DFT results

Formula & Space group & System & expt. & Method & Remark & Result \\
\hline
NaPrO2 & I41/amd & Na on Pr's site, in the growth that favours it most & - & r²SCAN with HSE06 band edges & further charges may be stable & defect formation energy with EF halfway between the VBM and CBM -0.38 eV \\
SnPbK2Sb2 & No. 156 & lattice fixed to that of K2PbSnAs2 & - & DFT (LDA) & - & softest optical mode frequency at q = 0 (negative if unstable) 41.26 cm-1 \\
NiCu2SiO5 & No. 12 & - & - & r²SCAN+U & - & total magnetic moment per atom 0.00 μB per atom \\
WSc2O6 & No. 136 & T = 300 K & - & DFT (r2SCAN) & - & phonon thermal conductivity 10 W/m·K; lattice contribution to thermal conductivity in the isotopically pure limit 10 W/m·K; lattice thermal conductivity at a grain size of 100 nm 6.4 W/m·K; lattice heat diffusivity 3.8 mm²/s; ρc_v 2.65 MJ/(m³ K); anharmonic linewidth/frequency (heat-capacity-weighted, %) 2.3 \\
AgHgPO4 & Fdd2 & - & - & DFT (r2SCAN) & - & effective mass of holes in the a direction 2.2 m_e; hole eff. mass (c direction) 3.7 m_e; hole effective mass along the b axis 4.3 m_e \\
Sc6TeO12 & No. 148 & - & - & DFT (r2SCAN) & - & ΔHf -3.35 eV atom⁻¹ \\
Fe4TbC & No. 191 & - & - & r²SCAN+DMFT at 600 K with a fixed double counting, paramagnetic, from the conductivity under 0.5 eV & - & DMFT plasma frequency from the optical conductivity below 0.5 eV 4.23 eV \\
Sr3As4 & Fdd2 & holes & - & r²SCAN + SOC & The undoped crystal's own electrons and holes change the coefficient by 10 μV/K or more up to 10¹⁸ per cm³ at 600 K and up to 10¹⁹ at 900 K, and the second set's often at heavier doping and lower temperature too. Those values, of which some even have their sign reversed, hang on the gap, and on giving electrons and holes the same relaxation time. r2SCAN usually makes a gap too narrow. HSE06 gives these bands a gap of 1.12 eV & Seebeck coefficient α for a doping density of 1e+18/cm³ at 300 K 622 μV/K; Seebeck coefficient α for a doping density of 1e+19/cm³ at 300 K 424 μV/K; Seebeck coefficient α for a doping density of 1e+20/cm³ at 300 K 230 μV/K; Seebeck coefficient α for a doping density of 1e+21/cm³ at 300 K 60 μV/K \\
Cr3GaMn2Se8 & No. 166 & T = 600 K & - & DFT (r2SCAN) & - & phonon thermal conductivity 3.3 W/m·K; lattice contribution to thermal conductivity in the isotopically pure limit 3.3 W/m·K; lattice thermal conductivity at a grain size of 100 nm 2.1 W/m·K; lattice heat diffusivity 1.8 mm²/s; ρc_v 1.87 MJ/(m³ K); anharmonic linewidth/frequency (heat-capacity-weighted, %) 2.1 \\
Na2YBiTe3Se & Pm & - & - & hybrid DFT (HSE06) & - & maximum zone-centre vibrational frequency of the computational cell 183.6 cm-1; enthalpy of mixing ΔH_mix from the P2/m end members Na2YBiSe4 and Na2YBiTe4 3.928 meV/atom \\
Sc2S3-type Yb2Se3 & - & - & - & r²SCAN+rVV10 & - & λ at the reflectance dip 690 nm \\
VCs2IBr5 & No. 107 & - & - & r²SCAN+U+rVV10 & - & mean Bader atomic volume of cesium 36.5 Å3; mean Bader atomic volume of vanadium 9.6 Å3; mean Bader atomic volume of iodine 43.5 Å3; mean Bader atomic volume of bromine 36.6 Å3 \\
Ni2LuGe2 & No. 139 & - & - & DFT (r2SCAN) & - & ħω_p 5.0 eV; square root of the mean-square Fermi velocity 0.51 ×10⁶ m/s; density of states at the Fermi level for both spins 0.58 per eV per atom; electron-phonon coupling parameter λep 0.47; electron–phonon transport coupling constant λtr 0.52; median phonon energy weighted by α_tr²F(ω)/ω 10 meV \\
VTcSi & P-62m & - & - & DFT (r2SCAN) & - & total magnetic moment per atom 0.00 μB per atom \\
Al3NiCa3Ge2 & No. 189 & - & - & DFT (r2SCAN) & - & Drude plasma frequency 3.28 eV; rms Fermi velocity ⟨v_F²⟩^(1/2) 5.00 ×10⁵ m/s; interconnect figure of merit ρλ 25.4 ×10⁻¹⁶ Ω m²; minimum plasma frequency 2.80 eV; largest principal plasma frequency 3.50 eV; resistivity–mean free path product along the best axis 23.6 ×10⁻¹⁶ Ω m² \\
C3H7NO2 & P212121 & - & - & r²SCAN+rVV10 shifted to the HSE06 gap & - & long-wavelength limit of the optical refractive index n∞ 1.56; optical dielectric constant 2.44; index of refraction at 589 nm 1.57; long-wavelength birefringence 0.113; optical anisotropy Δn (589 nm) 0.121; reciprocal dispersive power 66 \\
ordered Mo0.25W0.75 & No. 71 & lattice fixed to that of TaW3 & - & hybrid DFT (HSE06) & - & softest optical mode frequency at q = 0 (negative if unstable) 119.9 cm-1 \\
Pd2Y2B2CN & No. 99 & - & - & DFT (r2SCAN) & - & elastic stiffness constant C11 248 GPa; elastic stiffness constant C12 126 GPa; elastic stiffness constant C13 111 GPa; elastic stiffness constant C33 333 GPa; elastic stiffness constant C44 79.9 GPa; elastic stiffness constant C66 123 GPa \\
Li6Be3B4O12 & No. 2 & - & - & DFT (r2SCAN) & - & ΔE(VB1–VB2) 0.00 eV \\
ZnAu5Pd6 & No. 65 & - & - & DFT (r2SCAN) & - & D(EF) 0.30 per eV per atom \\
open-framework Si (Si24) & Cmcm & - & Si (phase not stated): electron mass 0.19 m_e (light electrons (smaller of two masses)), electron mass 0.19 m_e (lowest value of the anisotropic mass) & DFT (r2SCAN) & - & effective mass of electrons along the crystallographic a axis 0.13 m_e; me*[010] 0.76 m_e; electron effective mass along c 2.5 m_e \\
Pd2Ca3(101) surface & No. 127 & 14.5 Å thick & - & hybrid DFT (HSE06) & - & density of states N(E) averaged over approximately EF ± 0.2 eV 0.445 states/eV per atom \\
ordered Hf0.5Zr0.5O2 & No. 7 & Ta_Hf-Ga_Hf complex, alloy in an ordered configuration & - & hybrid DFT (HSE06) & - & metastable (−2/−3) defect level above the top of the valence band 5.27 eV; metastable (−2/−3) defect level below the bottom of the conduction band 0.31 eV \\
NaScPb2O6 & R3 & - & - & DFT (LDA) & - & CBM effective mass 0.40 m_e \\